formula & space group & theory & remark & result \\
\hline
YbAgO$_2$ & R$\bar{3}$m & r2SCAN & - & highest phonon frequency ω$_{max}$ 644 1/cm; highest zone-centre LO frequency 618 1/cm; mean phonon frequency 270 1/cm; Debye temperature from the mean phonon frequency 518 K; widest phononic band gap 85 1/cm; energy of zero-point lattice vibrations 50.2 meV atom⁻¹ \\
ordered Rb$_{0.875}$Na$_{0.125}$Si & Pa$\bar{3}$ & r2SCAN & - & highest phonon frequency ω$_{max}$ 489 1/cm; mean phonon frequency 156 1/cm; Debye temperature from the mean phonon frequency 300 K; widest phononic band gap 120 1/cm; energy of zero-point lattice vibrations 29.1 meV atom⁻¹; c$_v$ at 298 K 0.439 J/g·K \\
BaPo & Fm-3m & r2SCAN+rVV10 & - & highest phonon frequency ω$_{max}$ 119 1/cm; highest zone-centre LO frequency 119 1/cm; mean phonon frequency 70 1/cm; Debye temperature from the mean phonon frequency 134 K; widest phononic band gap 0 1/cm; energy of zero-point lattice vibrations 13.0 meV atom⁻¹ \\
NiSb$_2$O$_6$ & P4$_2$/mnm & r2SCAN+U & - & highest phonon frequency ω$_{max}$ 797 1/cm; mean phonon frequency 403 1/cm; Debye temperature from the mean phonon frequency 773 K; widest phononic band gap 62 1/cm; energy of zero-point lattice vibrations 74.9 meV atom⁻¹; c$_v$ at 298 K 0.407 J/g·K \\
ScVCo$_2$Sb$_2$ & Pmn2$_1$ & r2SCAN & - & highest phonon frequency ω$_{max}$ 336 1/cm; highest zone-centre LO frequency 336 1/cm; mean phonon frequency 205 1/cm; Debye temperature from the mean phonon frequency 393 K; widest phononic band gap 0 1/cm; energy of zero-point lattice vibrations 38.1 meV atom⁻¹ \\
TlIO$_4$ & I4$_1$/a & r2SCAN & - & highest phonon frequency ω$_{max}$ 856 1/cm; highest zone-centre LO frequency 856 1/cm; mean phonon frequency 298 1/cm; Debye temperature from the mean phonon frequency 573 K; widest phononic band gap 456 1/cm; energy of zero-point lattice vibrations 55.5 meV atom⁻¹ \\
minium (Pb$_3$O$_4$) & - & r2SCAN & - & highest phonon frequency ω$_{max}$ 561 1/cm; mean phonon frequency 250 1/cm; Debye temperature from the mean phonon frequency 479 K; widest phononic band gap 10 1/cm; energy of zero-point lattice vibrations 46.4 meV atom⁻¹; c$_v$ at 298 K 0.218 J/g·K \\
Sr$_2$VO$_4$ & P2$_1$/c & r2SCAN+U & - & highest phonon frequency ω$_{max}$ 822 1/cm; highest zone-centre LO frequency 822 1/cm; mean phonon frequency 300 1/cm; Debye temperature from the mean phonon frequency 576 K; widest phononic band gap 190 1/cm; energy of zero-point lattice vibrations 55.9 meV atom⁻¹ \\
Ba$_2$VO$_3$F & Pmmn & r2SCAN+U & - & highest phonon frequency ω$_{max}$ 672 1/cm; highest zone-centre LO frequency 668 1/cm; mean phonon frequency 257 1/cm; Debye temperature from the mean phonon frequency 494 K; widest phononic band gap 0 1/cm; energy of zero-point lattice vibrations 47.9 meV atom⁻¹ \\
Al$_2$Te$_5$ & I4/m & r2SCAN+rVV10 & - & highest phonon frequency ω$_{max}$ 373 1/cm; mean phonon frequency 147 1/cm; Debye temperature from the mean phonon frequency 283 K; widest phononic band gap 108 1/cm; energy of zero-point lattice vibrations 27.4 meV atom⁻¹; c$_v$ at 298 K 0.238 J/g·K \\
LuOI & P4/nmm & r2SCAN+rVV10 & - & highest phonon frequency ω$_{max}$ 616 1/cm; highest zone-centre LO frequency 567 1/cm; mean phonon frequency 222 1/cm; Debye temperature from the mean phonon frequency 426 K; widest phononic band gap 159 1/cm; energy of zero-point lattice vibrations 41.3 meV atom⁻¹ \\
Mn$_2$TiO$_6$ & P$\bar{3}$1m & r2SCAN+U & - & highest phonon frequency ω$_{max}$ 774 1/cm; mean phonon frequency 424 1/cm; Debye temperature from the mean phonon frequency 813 K; widest phononic band gap 14 1/cm; energy of zero-point lattice vibrations 78.8 meV atom⁻¹; c$_v$ at 298 K 0.624 J/g·K \\
CoGeRuO$_6$ & P$\bar{3}$1c & r2SCAN+U & may be too low, without LO-TO splitting & highest phonon frequency ω$_{max}$ 674 1/cm \\
matlockite-type SrClF & P4/nmm & r2SCAN & - & highest phonon frequency ω$_{max}$ 377 1/cm; highest zone-centre LO frequency 376 1/cm; mean phonon frequency 181 1/cm; Debye temperature from the mean phonon frequency 347 K; widest phononic band gap 0 1/cm; energy of zero-point lattice vibrations 33.6 meV atom⁻¹ \\
monoclinic Ta$_6$S & - & r2SCAN & - & highest phonon frequency ω$_{max}$ 395 1/cm; mean phonon frequency 161 1/cm; Debye temperature from the mean phonon frequency 309 K; widest phononic band gap 47 1/cm; energy of zero-point lattice vibrations 29.9 meV atom⁻¹; c$_v$ at 298 K 0.147 J/g·K \\
gamma-TiAl & - & r2SCAN & - & highest phonon frequency ω$_{max}$ 337 1/cm; mean phonon frequency 245 1/cm; Debye temperature from the mean phonon frequency 471 K; widest phononic band gap 0 1/cm; energy of zero-point lattice vibrations 45.6 meV atom⁻¹; c$_v$ at 298 K 0.590 J/g·K \\